When HgRbS$_2$Tl in P2/c is calculated with optB88-vdW, the electron band mass is 0.42 m_0.
When Sn2TeSeO10 in C2 is calculated with PBEsol, the electron band mass is 0.45 m_0.
When Cs$_2$Te in Pnma is calculated with r²SCAN+rVV10, the electron band mass is 0.32 m_0.
We ran r²SCAN on CdHg3MgSe5 in C222 and found that its electron band mass is 0.04 m_0.
When C$_6$H$_2$B$_2$Cl$_2$Se$_4$ in P$\bar{1}$ (-3% biaxial strain in the (001) plane, other dimensions held) is calculated with HSE06+D3(BJ), the electron band mass is 1.14 m_0.
When ScIn2CrS6 in R3 is calculated with r²SCAN, the electron band mass is 1.50 m_0.
When NaSCN·2H2O in C2/c is calculated with r²SCAN+rVV10, the electron band mass is 0.67 m_0.
We ran HLE16 on C$_{28}$H$_{24}$N$_2$O$_4$S$_4$ in P$\bar{1}$ (at 1.5 GPa) and found that its electron band mass is 2.11 m_0.
When BLiNiO$_3$ in P$\bar{1}$ is calculated with r²SCAN+U, the electron band mass is 14.00 m_0.
We ran r²SCAN on YbH2 in Pnma and found that its electron band mass is 0.76 m_0.
We ran r²SCAN+rVV10 on C28H28Br2N4O10Zn in P-1 and found that its electron band mass is 9.00 m_0.
When Pb$_4$S$_4$SeSn in R$\bar{3}$m is calculated with HSE06 (remark: doubtful), the electron band mass is 0.15 m_0.
We ran r²SCAN on Ba$_2$Ca$_4$S$_5$Se in C2/m (remark: doubtful) and found that its electron band mass is 0.43 m_0.
When CaC4O4 in I41/amd (-0.8% uniaxial strain along [100]) is calculated with LAK, the electron band mass is 1.98 m_0.
We ran r²SCAN on Rb2In2(Te4O10)(TeO3)2 in P-1 and found that its electron band mass is 3.00 m_0.
When FeO$_6$RuSr$_2$ in C2/m is calculated with r²SCAN+U, the electron band mass is 2.30 m_0.